{"compound": "SrSnO3 (strontium tin oxide)", "space_group": "P2_1/m", "method": "r²SCAN shifted to the HSE06 gap", "long-wavelength index of refraction": 1.80, "clamped-ion dielectric permittivity ε(∞)": 3.22, "refractive index at a wavelength of 589 nm": 1.83, "Δn(λ → ∞)": 0.128, "Δn(589 nm)": 0.138, "ν_d": 30}